CsCuS4 in P212121, (010) surface, ending in S over S (out of CsS), Cs (out of CsS) and CuS, from the bulk band edges by HSE06 → surface ionization energy 5.63 eV
Cs₃Cr₂Br₉(101̄1) surface in P6₃/mmc, terminated by Br over Cs, from the bulk band edges by HSE06 → surface ionization energy 6.61 eV
Fe₄O₅(130) surface in Cmcm, terminated by half a plane of FeO over FeO, O, Fe, O, FeO and FeO, from the bulk band edges by r²SCAN+U → surface ionization energy 4.43 eV
Cr₂(CN₂)₃(011̄2) surface in R3̄c, terminated by N over C, from the bulk band edges by HSE06 → surface ionization energy 7.01 eV
Ca₂AlSbO₆(001) surface in P2₁/c, terminated by 2 O over AlSb, from the bulk band edges by r2SCAN → surface ionization energy 6.72 eV
BaGa2O4 in P6322, (0001) surface, ending in BaO over Ga, from the bulk band edges by r2SCAN → surface ionization energy 5.58 eV
LaAgSeTe in R-3m, (11-20) surface, 9.5 Å film by r2SCAN → surface ionization energy 4.81 eV
ordered K₀.₇₅Li₀.₂₅Si(101) surface in Pnma, terminated by 2 K over K, from the bulk band edges by r2SCAN → surface ionization energy 2.81 eV